First-principles data

## Ba3Pd4Sb4 (C2/m)
r²SCAN+rVV10 results
ρλ along the worst axis: 50.6 ×10⁻¹⁶ Ω m²

## Ca2Zn5Ge3 (Ibam)
r²SCAN results
ρλ along the worst axis: 90.9 ×10⁻¹⁶ Ω m²

## Ca2RhAg3 (R-3m)
r²SCAN results
ρλ along the worst axis: 16.7 ×10⁻¹⁶ Ω m²

## Ti6Ir5Ga (C2/m)
r²SCAN results
ρλ along the worst axis: 91.5 ×10⁻¹⁶ Ω m²

## Zr3TiSb4 (R3)
r²SCAN results
ρλ along the worst axis: 19.3 ×10⁻¹⁶ Ω m²

## BaSr5Ag6 (Cmmm)
r²SCAN results
ρλ along the worst axis: 14.5 ×10⁻¹⁶ Ω m²

## MgNi3Sn2 (P6/mmm)
r²SCAN results
ρλ along the worst axis: 17.0 ×10⁻¹⁶ Ω m²

## Th2CoAu (P2_1/m)
r²SCAN results
ρλ along the worst axis: 18.4 ×10⁻¹⁶ Ω m²